Computed values

Pt5Cu in P4/mmm, tetragonal / MS-PBEl / conventional cell volume (Z = 1) 86.07 Å³
TiSi2O6 in C222 / rigid-ion Morse (force field) / conventional cell volume 279.3 Å³ / number of formula units Z 2 / volume per atom 15.52 Å³